| Formula | Space group | Method | Remark | Calculated spin-resolved band gap (one channel) [eV] |
|---|---|---|---|---|
| RbCaMn$_2$Cl$_8$ | P$\bar{3}$ | HSE | - | 6.09 |
| Ac3Ni2GaO9 | P-3m1 | HSE | - | 3.73 |
| RbV$_3$F$_9$ | P6/mmm | HSE | - | 8.64 |
| Ba4GaNb3O12 | Im-3m | HSE | - | 4.37 |
| Ba$_4$SrFe$_5$O$_{15}$ | P4/mmm | HSE | - | 1.80 |
| Cs$_2$DyNp$_3$O$_{12}$ | R$\bar{3}$m | HSE | 4f levels left out | 3.44 |